{"formula": "tetragonal Si2GeSn", "sg": "P-4m2, #115", "xc": "r2SCAN", "cell volume [Å³]": 96.61, "number of formula units Z": 1}
{"formula": "orthorhombic PbZrSe3", "sg": "Pnma, #62", "xc": "SevenNet-l3i5 (machine-learned potential)", "cell volume V [Å³]": 566.8, "number of formula units Z": 4, "volume per atom [Å³]": 28.34}
{"formula": "KRbGeI4", "sg": "Cmcm", "xc": "PET-MAD-S 1.6+D3(BJ) (machine-learned potential)", "unit cell volume [Å³]": 1204, "number of formula units Z": 4}
{"formula": "orthorhombic V3CrW2", "sg": "Amm2, #38", "xc": "WC", "cell volume [Å³]": 163.3, "number of atoms in the cell": 12}
{"formula": "ScTaO4", "sg": "P-4m2", "xc": "PBE", "volume of the conventional unit cell [Å³]": 64.55, "number of formula units Z": 1}
{"formula": "trigonal Ge3C", "sg": "P3m1, #156", "xc": "GFN1-xTB (tight binding)", "volume of the unit cell [Å³]": 74.22, "number of atoms in the cell": 4}
{"formula": "monoclinic W3ZrSi5", "sg": "Cm, #8", "xc": "optB88-vdW", "conventional cell volume (Z = 2) [Å³]": 276.7}
{"formula": "monoclinic ordered InGaSe2.5Te0.5", "sg": "Cm, #8", "xc": "r2SCAN+D4", "cell volume (20 atoms) [Å³]": 540.5}
{"formula": "tetragonal PbHfO3 (lead hafnate)", "sg": "I4/m, #87", "xc": "PBEsol", "unit cell volume [Å³]": 663.1, "number of formula units Z": 8}
{"formula": "Ca2Zn2SO3", "sg": "Pmm2", "xc": "WC", "unit-cell volume [Å³]": 109.7, "number of atoms in the cell": 8, "volume per atom [Å³]": 13.71}
{"formula": "orthorhombic ZrGeSi4O12", "sg": "C222, #21", "xc": "r2SCAN", "volume of the unit cell [Å³]": 564.6, "number of formula units Z": 2, "volume per atom [Å³]": 15.68}
{"formula": "rhombohedral MgSiSe3", "sg": "R-3, #148", "xc": "PBEsol", "volume of the unit cell (hexagonal axes) [Å³]": 629.4, "number of atoms in the cell": 30}